First-principles data

Within HISS, Ra2SrCaBr8 [C2/m] (+3% uniaxial strain along [010], other dimensions held) is found to have a calculated direct gap E_g,dir of 5.731 eV, a strain-induced change in total energy of 3.621 meV atom⁻¹ and a uniaxial stress σ (positive in tension) of 1.030 GPa. zinc-blende SiGe [F-43m] was studied in hybrid DFT (HSE06), where its calculated direct gap E_g,dir equals 2.633 eV. Within HSE06+D3(BJ), Hf2ZrS5Se [P3m1] is found to have a calculated direct gap E_g,dir of 1.911 eV and a median of the optical transition energies of 5.454 eV. BaMg2O3 [Immm] (at 8 GPa) was studied in QSGW, where its calculated direct gap E_g,dir equals 6.777 eV.